DFT results

## TmPtSn (P-62m)
r2SCAN results
free-carrier plasma energy without interband screening: 3.12 eV
smallest eigenvalue of the unscreened plasma frequency tensor: 2.40 eV
lowest plasmon frequency: 14.88 eV
solar absorptance of an opaque sample: 49 %
VLT (10 nm film): 24 %
hyperbolic window width: 0.01 eV

## AuNi8 (I4/mmm, tetragonal)
r2SCAN + spin-orbit coupling results
magnetic polarization J (spin only): 0.65 T

## ZrGe2 (Cmcm), (001) surface
r2SCAN results
WF: 4.25 eV

## SnFeSr2O6 (P4/mmm, tetragonal)
HSE06 results
max. abs. magnetic moment per Fe atom (within atomic spheres): 3.50 μB

## ZnAuHf4N2 (P-6m2, hexagonal)
r2SCAN results
electron occupation of the 5d subshell per hafnium atom: 2.8
band center ε_5d − EF of occupied Hf states: -2.89 eV
electron occupation of the 5d subshell per gold atom: 9.5
band center ε_5d − EF of occupied Au states: -4.84 eV
electron occupation of the 3d subshell per zinc atom: 9.9
band center ε_3d − EF of occupied Zn states: -6.96 eV

## Sn4Ni3MgSr2 (P-4m2, tetragonal)
r2SCAN results
formation enthalpy: -0.39 eV per atom

## WC-type ZrSe
HSE06 results
calculated energy gap: 0.00 eV

## Ga3Al5N8 (C222, orthorhombic), +0.75% [100] uniaxial strain
PET-MAD-S 1.6 (machine-learned potential) results
E_strained − E_unstrained: 0.684 meV per atom
σ (uniaxial, tension positive): 3.374 GPa

## K2Na3SiP3 (Pnma)
r2SCAN+rVV10 results
average QTAIM atomic volume of K: 22.9 Å³
average QTAIM atomic volume of Na: 10.4 Å³
average QTAIM atomic volume of Si: 13.1 Å³
average QTAIM atomic volume of P: 44.8 Å³

## RhPdGaAl (P4mm)
r2SCAN results
magnitude of the Al quadrupole coupling constant: 0.151 MHz
frequency of the uppermost Al NQR line: 0.045 MHz

## PbCsI2Br (Pmmm, orthorhombic)
HSE06@PBE results
calculated energy gap: 2.85 eV

## LaYCu2O2Te2 (P4mm)
r2SCAN results
vibrational frequency with the highest IR intensity: 309 cm^-1
integrated molar absorption coefficient of the strongest IR band: 3010 km/mol
sum of infrared (IR) band intensities: 5741 km/mol
maximum polar LO phonon wavenumber: 527 cm^-1